{"compound": "ordered Mg0.5Zn0.5O", "space_group": "R3m", "system": "+0.75% biaxial strain in the (0001) plane", "method": "GGA-PBEsol", "shear modulus (Hill average) [GPa]": 42.86, "Young's modulus (Hill average) [GPa]": 115.6, "elastic constant C11 [GPa]": 209.2, "elastic constant C12 [GPa]": 99.45, "elastic constant C13 [GPa]": 79.85}